We ran GLLB-SC on Ru2Ge3 (space group R-3c) (+1% biaxial strain in the (10-10) plane, other dimensions held) and found that its calculated bandgap is 0.25 eV. Experiment gives unstrained Ru2Ge3 (high-temperature, P-4c2) a band gap of 0.34 eV (thermal gap).
We ran r2SCAN+rVV10 on Rb2Ce2PuS6 (space group C2/m) and found that its calculated energy gap for the semiconducting spin direction is 2.80 eV.
When NaLiNb2O4 (space group P-3m1) (at 300 K) is calculated with r2SCAN, the median group velocity of heat-carrying phonons along the direction of highest thermal conductivity is 3.5 km s⁻¹ and the median heat-carrier lifetime in the most thermally conductive direction is 5.4 ps.
When Ca2AlTiSi2O9F (space group P1) is calculated with r2SCAN, the stiffness coefficient c24 is 36.9 GPa, the stiffness coefficient c25 is 10.8 GPa, the stiffness coefficient c26 is -21.6 GPa, the stiffness coefficient c34 is -0.3 GPa, the stiffness coefficient c35 is 3.6 GPa and the stiffness coefficient c36 is -4.2 GPa.
We ran r2SCAN+SOC on MnFe14Ge (space group Cmmm) and found that its magnetic polarization J (spin only) is 2.41 T.
We ran r2SCAN on MgMoSn4 (space group I4/mcm) and found that its L* (CIELAB colour) is 77, its CIELAB a* is -2, its colour coordinate b* is 0.00 and its metric chroma C*ab is 2.
When an In vacancy in CuZn3InS5 (space group P1) (1a position with (x, y, z) = (0.5, 0.06, 0.8)) is calculated with r2SCAN with HSE06 band edges (remark: further charges may be stable), the number of singly occupied orbitals in the +1 charge state is 0.00, the number of singly occupied orbitals in the -2 charge state is 1 and the number of singly occupied orbitals in the -3 charge state is 0.00.
When ZrRuSi2 (space group R-3m) (keeping the ZrCoSi2 lattice) is calculated with LDA, the DOS near EF (about ±0.2 eV) is 0.445 states/eV per atom and the average Fermi velocity is 4.222 10⁵ m/s.
When FrMnAtO6 (space group P312) is calculated with r2SCAN+U, the formation energy relative to the convex hull is 102 meV atom⁻¹, the ρ is 5.90 g/cm^3 and the SOC-corrected formation energy is -1.000 eV/atom.
We ran HSE06 on LaHf (space group Pm-3m) and found that its elastic stiffness constant C11 is 28.60 GPa, its elastic stiffness constant C12 is 61.25 GPa and its elastic stiffness constant C44 is 42.19 GPa.
When LiTl2PS4 (space group Fddd) is calculated with r2SCAN+rVV10 shifted to the HSE06 gap, the real part of the refractive index for E ∥ a at 589 nm is 2.51, the n (E ∥ b, λ = 589 nm) is 2.55 and the refractive index nc at 589 nm is 2.50.
When Cu3Mn3Te8 (space group R-3m) is calculated with r2SCAN, the plasma frequency ωp is 3.38 eV, the root-mean-square Fermi velocity is 4.33 ×10⁵ m/s, the product of electrical resistivity ρ and carrier mean free path λ is 20.2 ×10⁻¹⁶ Ω m², the ħω_p,min is 3.37 eV, the largest principal plasma frequency is 3.39 eV and the electrical resistivity times electron mean free path (ρ·λ) for transport along the best axis is 20.1 ×10⁻¹⁶ Ω m².
When a (10-10) surface slab of Hf2ZnC (slab thickness of about 8 Å, indexed in the ordered cell, Zn atoms nearest the surface replaced with In) is calculated with HSE06, the workfunction is 3.96 eV.
When In at a substitutional site in diamond cubic elemental silicon is calculated with HSE06, the net spin magnetic moment ms at defect charge 0 is 1 Bohr magnetons and the net spin magnetic moment ms at defect charge -1 is 0 Bohr magnetons.
When LaPd8P2 (space group C2/m) is calculated with r2SCAN, the nearest-neighbour Pd–P distance is 2.27 Å and the nearest-neighbour La–Pd distance is 3.15 Å.
We ran r2SCAN on ZnBe3Te4 (space group P-43m) and found that its conduction-band Fröhlich electron–phonon coupling constant is 0.278, its electron-polaron binding energy Eb is 12 meV, its e⁻ polaron eff. mass is 0.33 mₑ, its hole Fröhlich coupling constant is 0.357, its polaron binding energy for holes is 16 meV and its polaron-renormalized hole effective mass is 0.53 mₑ.
When holes in Li2BeH4 (space group P21/c) is calculated with HSE06+SOC, the thermoelectric power at room temperature and a carrier density of 1e+18 cm⁻³ is 623 uV/K, the thermoelectric power at room temperature and a carrier density of 1e+19 cm⁻³ is 428 uV/K, the thermoelectric power at room temperature and a carrier density of 1e+20 cm⁻³ is 250 uV/K and the thermoelectric power at room temperature and a carrier density of 1e+21 cm⁻³ is 114 uV/K.
We ran r2SCANh on cubic rubidium tetrahydridoborate (space group F-43m) and found that its shear modulus of a randomly oriented polycrystal is 8.70 GPa, its orientation-averaged Young's modulus is 21.7 GPa, its ν (polycrystalline) is 0.245, its elastic stiffness constant C11 is 34.4 GPa, its elastic stiffness constant C12 is 4.0 GPa and its elastic stiffness constant C13 is 4.0 GPa.
When MoNb6In (space group Pm-3) is calculated with SevenNet-0 (machine-learned potential), the mean atomic volume is 18.5 Å3/atom.
When electrons in BaAl2Te4 (space group Cccm) is calculated with r2SCAN+SOC, the thermoelectric power at room temperature and a carrier density of 1e+18 cm⁻³ is -352 uV/K, the thermoelectric power at room temperature and a carrier density of 1e+19 cm⁻³ is -167 uV/K and the thermoelectric power at room temperature and a carrier density of 1e+20 cm⁻³ is -50 uV/K.
When Ba2CrRuO6 (space group R-3m) is calculated with r2SCANh, the r2SCANh band gap is 1.71 eV and the difference between the direct and fundamental band gaps (r2SCANh) is 0.00 eV.
We ran r2SCAN on RhIr5 (space group Cmmm) and found that its abs. cross section per particle volume (small sphere in water, 400–700 nm) is 6.7 μm²/μm³ and its abs. cross section per particle volume (small sphere in water, 700–1350 nm) is 1.8 μm²/μm³.
When Zn2InSn2 (space group P4/mbm) is calculated with r2SCAN, the real permittivity ε′ at 633 nm is -45 and the imaginary dielectric function ε2(633 nm) is 22.
We ran r2SCAN on In6GaSn5 (space group Immm) and found that its bare conduction-electron plasma energy Ep is 6.02 eV, its smallest eigenvalue of the unscreened plasma frequency tensor is 5.51 eV, its lowest plasmon energy is 12.12 eV, its plasmonic figure of merit −ε′/ε″ at 633 nm is 1.7, its solar energy absorption of an opaque layer is 14 % and its daylight transmission at 10 nm thickness is 12 %.